Simulation summary

formula, space group, case, method, result
AuMgZn2, "P4/mmm, tetragonal", -, vdW-DF2, electronic density of states near the Fermi level (within about 0.2 eV) 0.307 states/eV per atom; average v_F 11.65 10⁵ m/s; direction-averaged ω_p 9.109 eV; intraband plasma frequency ω_p (E ∥ ab) 9.231 eV; Drude ħω_p (c-axis component) 8.860 eV; direction-averaged ρλ 7.779 10⁻¹⁶ Ω m²
trigonal BaSb2O6(10-11) on top of wurtzite-derived Zn2PN3(100), -, -, r2SCAN+rVV10 with HSE06 band edges, valence band offset of BaSb2O6 with respect to Zn2PN3 -2.29 eV; conduction band offset of BaSb2O6 with respect to Zn2PN3 -1.64 eV
AgNi2O6Te, "P1, triclinic", start: r²SCAN+U, G₀W₀@r2SCAN+U, spin splitting of the conduction band minimum from G0W0 on top of r2SCAN+U 1.39 eV; VBM spin splitting from G0W0 with an r2SCAN+U starting point 0.13 eV
NdSF, P4/nmm, "(100) surface, 5.8 Å film", DFT-PBEsol, surface IP 4.85 eV
ZnCr2Te4, Fd-3m, -, r2SCAN+rVV10, average phonon frequency 146 cm^-1; Debye temp. (from avg. phonon frequency) 281 K; largest frequency gap in the phonon band structure 29 cm^-1; ZPE 27.2 meV atom⁻¹; c_v at 298 K 0.245 J g⁻¹ K⁻¹
Cl8KNpSr2, "P2/m, monoclinic", -, r2SCAN+U, principal component of the electric field gradient at the potassium site -1.53 ×10²¹ V/m²; asymmetry parameter η of the K EFG tensor 0.81; magnitude of the K quadrupole coupling constant 2.23 MHz; K NQR frequency ν_NQR (highest line) 1.23 MHz; principal component of the electric field gradient at the strontium site 2.81 ×10²¹ V/m²; asymmetry parameter η of the Sr EFG tensor 0.90
SrMgIn2Al, I-4m2, -, DFT-r2SCAN, imaginary part of the dielectric constant due to interband transitions at 0.5 eV 12; imaginary part of the dielectric constant due to interband transitions at 0.75 eV 18; imaginary part of the dielectric constant due to interband transitions at 1 eV 20; imaginary part of the dielectric constant due to interband transitions at 1.25 eV 22; imaginary part of the dielectric constant due to interband transitions at 1.5 eV 25; imaginary part of the dielectric constant due to interband transitions at 2 eV 31
Sr2Cu2NpS5, C2/m, -, DFT-r2SCAN, electron density-of-states effective mass 7.4 m_0; effective DOS N_c (T = 300 K) 5.1e+20 cm⁻³; energy distance to the next-lowest conduction band with the same spin orientation 0.03 eV; m_h* 1.2 m_0; valence band DOS mass 1.6 m_0; N_v at 300 K 5.2e+19 cm⁻³